DFT results

1. monoclinic HfNa₂KCl₈ [P2/m, no. 10]: r2SCAN+rVV10 shifted to the HSE06 gap lowest photon energy with direct absorption coefficient α_dir ≥ 10 μm⁻¹ 1.71 eV, maximum theoretical PV efficiency for a 0.5-micrometer-thick absorber (direct absorption only) 28.2 %
2. cubic N₂H₈SnCl₆ [Fm3̄m, no. 225]: r2SCAN+rVV10 shifted to the HSE06 gap lowest photon energy with direct absorption coefficient α_dir ≥ 10 μm⁻¹ 4.95 eV, direct optical absorption coefficient α at λ = 589 nm 0.00 per μm, maximum theoretical PV efficiency for a 0.5-micrometer-thick absorber (direct absorption only) 0.0 %
3. cubic PbK₆I₈ [Fm3̄m, no. 225]: r2SCAN shifted to the HSE06 gap+SOC lowest photon energy with direct absorption coefficient α_dir ≥ 10 μm⁻¹ 3.59 eV, direct optical absorption coefficient α at λ = 589 nm 0.00 per μm, maximum theoretical PV efficiency for a 0.5-micrometer-thick absorber (direct absorption only) 0.9 %
4. tetragonal Ni₃Nd₄O₈ [I4/mmm, no. 139]: r2SCAN+U shifted to the HSE06 gap lowest photon energy with direct absorption coefficient α_dir ≥ 10 μm⁻¹ 1.84 eV, maximum theoretical PV efficiency for a 0.5-micrometer-thick absorber (direct absorption only) 20.1 %